Simulation summary

Q: What does r2SCAN meta-GGA give for calcium tellurite (CaTeO3) (P41)?
A: The heat of formation is -2.0 eV per atom.
When CaTeO3 (phase not stated) is measured, the formation enthalpy is -1123 kJ/mol.

Task: estimate the r2SCAN meta-GGA result for FeIr2Zn intermetallic (Fm-3m).
Answer: heat of formation -0.2 eV per atom